- TbIrGe2 (Immm): r2SCAN imaginary part of the dielectric constant due to interband transitions at 3 eV 14, imaginary part of the dielectric constant due to interband transitions at 5 eV 11
- Nb2V3Ge (P63/mmc): r2SCAN imaginary part of the dielectric constant due to interband transitions at 0.5 eV 102, imaginary part of the dielectric constant due to interband transitions at 0.75 eV 55, imaginary part of the dielectric constant due to interband transitions at 1 eV 45, imaginary part of the dielectric constant due to interband transitions at 1.25 eV 39, imaginary part of the dielectric constant due to interband transitions at 1.5 eV 36, imaginary part of the dielectric constant due to interband transitions at 2 eV 27
- Mo3Ni2N (P4_132): r2SCAN imaginary part of the dielectric constant due to interband transitions at 0.5 eV 97, imaginary part of the dielectric constant due to interband transitions at 0.75 eV 73, imaginary part of the dielectric constant due to interband transitions at 1 eV 57, imaginary part of the dielectric constant due to interband transitions at 1.25 eV 51, imaginary part of the dielectric constant due to interband transitions at 1.5 eV 46, imaginary part of the dielectric constant due to interband transitions at 2 eV 39
- Co2ZnGa (P4/mmm): r2SCAN imaginary part of the dielectric constant due to interband transitions at 0.5 eV 24, imaginary part of the dielectric constant due to interband transitions at 0.75 eV 32, imaginary part of the dielectric constant due to interband transitions at 1 eV 31, imaginary part of the dielectric constant due to interband transitions at 1.25 eV 28, imaginary part of the dielectric constant due to interband transitions at 1.5 eV 27, imaginary part of the dielectric constant due to interband transitions at 2 eV 19
- Ca2InSn (P21/m): r2SCAN imaginary part of the dielectric constant due to interband transitions at 0.5 eV 3.8, imaginary part of the dielectric constant due to interband transitions at 0.75 eV 4.4, imaginary part of the dielectric constant due to interband transitions at 1 eV 8.0, imaginary part of the dielectric constant due to interband transitions at 1.25 eV 11, imaginary part of the dielectric constant due to interband transitions at 1.5 eV 16, imaginary part of the dielectric constant due to interband transitions at 2 eV 20
- CuAl2S4 (I-42m): r2SCAN imaginary part of the dielectric constant due to interband transitions at 3 eV 0.46, imaginary part of the dielectric constant due to interband transitions at 5 eV 2.6
- CaRh2Ga9 (P6/mmm): r2SCAN imaginary part of the dielectric constant due to interband transitions at 0.5 eV 15, imaginary part of the dielectric constant due to interband transitions at 0.75 eV 22, imaginary part of the dielectric constant due to interband transitions at 1 eV 25, imaginary part of the dielectric constant due to interband transitions at 1.25 eV 28, imaginary part of the dielectric constant due to interband transitions at 1.5 eV 36, imaginary part of the dielectric constant due to interband transitions at 2 eV 39
- SrNi2RuGa4 (R-3m): r2SCAN imaginary part of the dielectric constant due to interband transitions at 3 eV 7.6, imaginary part of the dielectric constant due to interband transitions at 5 eV 8.8
- ZrNiSi (Pnma): r2SCAN imaginary part of the dielectric constant due to interband transitions at 3 eV 14, imaginary part of the dielectric constant due to interband transitions at 5 eV 9.2
- Y8P3Te4Se (R-3m): r2SCAN+rVV10 imaginary part of the dielectric constant due to interband transitions at 0.5 eV 25, imaginary part of the dielectric constant due to interband transitions at 0.75 eV 12, imaginary part of the dielectric constant due to interband transitions at 1 eV 6.1, imaginary part of the dielectric constant due to interband transitions at 1.25 eV 3.5, imaginary part of the dielectric constant due to interband transitions at 1.5 eV 4.9, imaginary part of the dielectric constant due to interband transitions at 2 eV 5.8
- Hf5S8 (R-3m): r2SCAN imaginary part of the dielectric constant due to interband transitions at 3 eV 10, imaginary part of the dielectric constant due to interband transitions at 5 eV 4.7
- MgGa2Ge2 (P-3m1): r2SCAN imaginary part of the dielectric constant due to interband transitions at 3 eV 26, imaginary part of the dielectric constant due to interband transitions at 5 eV 7.1
- Zr3Pd2Ga4 (C2/m): r2SCAN imaginary part of the dielectric constant due to interband transitions at 3 eV 14, imaginary part of the dielectric constant due to interband transitions at 5 eV 10
- Mg3Cu2Ga (Fd-3m): r2SCAN imaginary part of the dielectric constant due to interband transitions at 3 eV 11, imaginary part of the dielectric constant due to interband transitions at 5 eV 3.2
- BaPd3In (Imma): r2SCAN imaginary part of the dielectric constant due to interband transitions at 0.5 eV 42, imaginary part of the dielectric constant due to interband transitions at 0.75 eV 31, imaginary part of the dielectric constant due to interband transitions at 1 eV 18, imaginary part of the dielectric constant due to interband transitions at 1.25 eV 16, imaginary part of the dielectric constant due to interband transitions at 1.5 eV 16, imaginary part of the dielectric constant due to interband transitions at 2 eV 20
- Ag3Au4Ge (I4/mmm): r2SCAN imaginary part of the dielectric constant due to interband transitions at 0.5 eV 84, imaginary part of the dielectric constant due to interband transitions at 0.75 eV 38, imaginary part of the dielectric constant due to interband transitions at 1 eV 36, imaginary part of the dielectric constant due to interband transitions at 1.25 eV 37, imaginary part of the dielectric constant due to interband transitions at 1.5 eV 22, imaginary part of the dielectric constant due to interband transitions at 2 eV 15
- YMoSi (Pnma): r2SCAN imaginary part of the dielectric constant due to interband transitions at 3 eV 14, imaginary part of the dielectric constant due to interband transitions at 5 eV 7.9
- Zr4ZnGa (P4/mcc): r2SCAN imaginary part of the dielectric constant due to interband transitions at 0.5 eV 82, imaginary part of the dielectric constant due to interband transitions at 0.75 eV 49, imaginary part of the dielectric constant due to interband transitions at 1 eV 38, imaginary part of the dielectric constant due to interband transitions at 1.25 eV 32, imaginary part of the dielectric constant due to interband transitions at 1.5 eV 21, imaginary part of the dielectric constant due to interband transitions at 2 eV 21
- Sc6GeSi2S3 (C2/m): r2SCAN imaginary part of the dielectric constant due to interband transitions at 0.5 eV 21, imaginary part of the dielectric constant due to interband transitions at 0.75 eV 16, imaginary part of the dielectric constant due to interband transitions at 1 eV 17, imaginary part of the dielectric constant due to interband transitions at 1.25 eV 16, imaginary part of the dielectric constant due to interband transitions at 1.5 eV 17, imaginary part of the dielectric constant due to interband transitions at 2 eV 14
- TiNbSe4 (P2/m): r2SCAN+rVV10 imaginary part of the dielectric constant due to interband transitions at 0.5 eV 20, imaginary part of the dielectric constant due to interband transitions at 0.75 eV 13, imaginary part of the dielectric constant due to interband transitions at 1 eV 14, imaginary part of the dielectric constant due to interband transitions at 1.25 eV 14, imaginary part of the dielectric constant due to interband transitions at 1.5 eV 14, imaginary part of the dielectric constant due to interband transitions at 2 eV 6.9
- Zr2Pd2CuAgIn2 (P-4m2): r2SCAN imaginary part of the dielectric constant due to interband transitions at 3 eV 11, imaginary part of the dielectric constant due to interband transitions at 5 eV 12
- Nb14RhPt (Cmmm): r2SCAN imaginary part of the dielectric constant due to interband transitions at 3 eV 18, imaginary part of the dielectric constant due to interband transitions at 5 eV 16
- LaYSb (I4/mmm): r2SCAN+rVV10 imaginary part of the dielectric constant due to interband transitions at 3 eV 12, imaginary part of the dielectric constant due to interband transitions at 5 eV 6.7
- LaNiAuAl5 (Imm2): r2SCAN imaginary part of the dielectric constant due to interband transitions at 3 eV 17, imaginary part of the dielectric constant due to interband transitions at 5 eV 7.6